compound	symmetry	method	remark	result
tetragonal vanadium zinc mercury nitride V12ZnHg3N2	#107	r²SCAN	-	unit cell volume 477.9 Å³; number of formula units Z 2
monoclinic InAuSSe	#8	GAM	doubtful: this method may have relaxed the cell to another structure than the given one	unit cell volume 239.1 Å³; number of formula units Z 2
orthorhombic Mg-Ni compound MgNi5	#65	PBEsol	-	unit cell volume 134.2 Å³; number of formula units Z 2
rhombohedral Sn4C3Ge	#160	LDA	-	unit cell volume (hexagonal axes) 444.1 Å³; number of atoms in the cell 24
FrAgCu2Se2	C2/m	r²SCAN+D3(BJ)	-	unit cell volume (Z = 2) 371.9 Å³; volume per atom 30.99 Å³
monoclinic Y4PSe2Te	#10	r²SCAN	-	unit cell volume (8 atoms) 200.8 Å³
tetragonal Lu-Co-Al compound Lu2CoAl8	#123	PET-OMat-S (machine-learned potential)	-	unit cell volume (Z = 1) 192.1 Å³
Sn2SeTe	Amm2	LDA	-	unit cell volume (8 atoms) 222.4 Å³
orthorhombic SnNbS2Se2	#25	PBE+D3(BJ)	-	unit cell volume (Z = 2) 263.3 Å³
Sn2Te	P63/mmc	r²SCAN	-	unit cell volume 180.6 Å³; number of formula units Z 2
orthorhombic Y-Sc compound YSc3	#63	PBEsol	-	unit cell volume 406.6 Å³; number of atoms in the cell 16
tetragonal Fe-Ni compound Fe13Ni3	#123	PET-OMat-S (machine-learned potential)	-	unit cell volume 184.8 Å³; number of formula units Z 1
hexagonal Mg-Cu-Au-Al compound Mg3CuAu2Al3	#189	r²SCAN	-	unit cell volume 152.3 Å³; number of formula units Z 1
hexagonal Mg-Pt-Sn compound Mg2PtSn	#194	HISS	-	unit cell volume (Z = 2) 154.2 Å³
tetragonal ZnBiSbO	#129	PBEsol	-	unit cell volume 159.9 Å³; number of atoms in the cell 8
orthorhombic cadmium tin fluoride CdSnF4	#39	r²SCAN+rVV10	-	unit cell volume 352.3 Å³; number of atoms in the cell 24; volume per atom 14.68 Å³